Computed values

When C10H12N2O2 (P-1) is calculated with r²SCAN+SOC, the Eg (r2SCAN+SOC) is 2.78 eV.

We ran r²SCAN+SOC on (N2H5)(N5) (P21/c) and found that its Eg (r2SCAN+SOC) is 5.35 eV.

We ran r²SCAN+SOC on potassium antimonide (K3Sb) (P6_3/mmc) and found that its Eg (r2SCAN+SOC) is 0.74 eV. Experiment gives it a band gap of 1.1 eV (hexagonal, Na3As type, n-type).

We ran r²SCAN+SOC on double perovskite cesium sodium scandium chloride and found that its Eg (r2SCAN+SOC) is 4.38 eV.

When Ba2S2SiTe2 (P2_1/m) is calculated with r²SCAN+SOC, the Eg (r2SCAN+SOC) is 1.78 eV.

When Bi2Br7Cs (P-1) is calculated with r²SCAN+SOC, the Eg (r2SCAN+SOC) is 2.39 eV.

We ran r²SCAN+SOC on BBaNaSe3 (C2/m) and found that its Eg (r2SCAN+SOC) is 2.09 eV.